{"compound": "Pd4Mg4Ba3", "space_group": "No. 71", "method": "DFT (r2SCAN)", "ΔE_hull [meV/atom]": 44, "crystal binding energy relative to isolated atoms [eV per atom]": 3.17, "D(E_F) [per eV per atom]": 0.41, "bare electronic specific heat coefficient γ [mJ/(mol K²)]": 10.7, "mass density [g/cc]": 5.57}
{"compound": "(101) Ni8P surface", "space_group": "No. 139", "system": "d_slab = 9.4 Å", "method": "PBEsol+DMFT", "γ_el [mJ/(mol K²)]": 94.68}